With PET-OMat-S (machine-learned potential), we obtain for Mg3TiPd4 (space group P4/mmm) a lowest q = 0 optical phonon frequency ν$_{opt}$ (minus sign if imaginary) of 62.86 cm⁻¹.
With HSE, we obtain for Ni$_{2}$MnPtO$_{8}$ (space group P2/m) a magnitude of the largest Mn magnetic moment within atomic spheres of 2.72 Bohr magnetons, a magnitude of the largest Ni magnetic moment within atomic spheres of 0.84 Bohr magnetons, a magnitude of the largest Pt magnetic moment within atomic spheres of 0.28 Bohr magnetons and a magnitude of the largest O magnetic moment within atomic spheres of 0.26 Bohr magnetons.
With r²SCAN, we obtain for Hf$_{2}$ZnIn (space group P4/mmm) an interband ε$_{2}$ at 0.5 eV of 57, an interband ε$_{2}$ at 0.75 eV of 32, an interband ε$_{2}$ at 1 eV of 34, an interband ε$_{2}$ at 1.25 eV of 27, an interband ε$_{2}$ at 1.5 eV of 21 and an interband ε$_{2}$ at 2 eV of 14.
With r²SCAN+rVV10 with HSE06 band edges, we obtain for P42/m PdS(110) on Fm-3m Mg2Sn(110) a valence-band offset (film minus the substrate) of -0.95 eV and a conduction-band offset (film minus the substrate) of -0.11 eV.
With r²SCAN, we obtain for Cd$_{3}$ZnSe$_{4}$ (space group R3m) (at 2 GPa) a calculated direct band gap of 1.158 eV.
With r²SCAN, we obtain for Pd$_{3}$Se (space group Cmcm) a mean ε2 over 800–2500 nm (interband only, no Drude term) of 41.
With r²SCAN+rVV10, we obtain for Tl$_{2}$PbPuS$_{4}$ (space group P2/m) an energy above the convex hull of 18 meV/atom, an E$_{coh}$ of 4.00 eV per atom, a density of 7.59 g/cc and a heat of formation with spin-orbit effects included of -0.960 eV per atom.
Calculations on the (010) surface of YGaS3 (space group Ama2) with r²SCAN+rVV10 yield a valence band maximum below the vacuum level of 7.1 eV.
Calculations on La substituting for Sr in SrAg3Al2 (space group P6/mmm) (16.7% La) with SOGGA yield a mean density of states in a window of roughly ±0.4 eV centred on E$_{F}$ of 0.475 states/eV per atom.
Calculations on K2NiF4-type Rb$_{2}$ZnF$_{4}$ (space group I4/mmm) with r²SCAN yield a principal component of the electric field gradient at the rubidium site of -0.38 ×10²¹ V/m², a (V$_{xx}$ − V$_{yy}$)/V$_{zz}$ at the Rb site of 0.00, a size of the Rb NMR quadrupolar coupling C$_{Q}$ of 1.23 MHz, a highest zero-field quadrupole resonance frequency of the Rb nuclei of 0.616 MHz, a principal component of the electric field gradient at the zinc site of -3.12 ×10²¹ V/m² and a (V$_{xx}$ − V$_{yy}$)/V$_{zz}$ at the Zn site of 0.00.
Calculations on KAgHgS$_{2}$ (space group C2/m) (-3% biaxial strain in the (010) plane) with GGA-PBEsol yield an effective mass of electrons of 0.14 m0.
With r²SCAN, we obtain for Fe$_{5}$AlSi$_{4}$ (space group P4/mmm) a bulk modulus of 258 GPa.